r2SCAN+rVV10 run on AgSn2Te3 in Immm, +1% uniaxial strain along [010] finished: near-Fermi-level density of states (DOS, window half-width ≈ 0.2 eV) = 0.370 states/eV per atom